formula & symmetry & case & method & remark & Seebeck coefficient at 600 K (doping 1e+18 per cm³) [μV/K] & Seebeck coefficient at 600 K (doping 1e+19 per cm³) [μV/K] & Seebeck coefficient at 600 K (doping 1e+20 per cm³) [μV/K] & Seebeck coefficient at 600 K (doping 1e+21 per cm³) [μV/K] \\
\hline
ordered SnTe₀.₂₅S₀.₇₅ & Pm & n-type conduction & r²SCAN + spin-orbit coupling & The undoped crystal's own electrons and holes change the coefficient by 10 μV/K or more up to 10¹⁸ per cm³ at 600 K and up to 10¹⁹ at 900 K, and the second set's often at heavier doping and lower temperature too. Those values hang on the gap, and on giving electrons and holes the same relaxation time. r2SCAN usually makes a gap too narrow. HSE06 gives these bands a gap of 0.66 eV & -479 & -400 & -216 & -97 \\
GaVO₄ & Cmcm & n-type conduction & r²SCAN + spin-orbit coupling & - & -872 & -674 & -476 & -278 \\
InPSe₃S & P1 & n-type conduction & HSE06 + spin-orbit coupling & - & -580 & -383 & -198 & -80 \\
BaSr₂Hf₂O₇ & I4/mmm & n-type conduction & HSE06 + spin-orbit coupling & - & -542 & -345 & -154 & -43 \\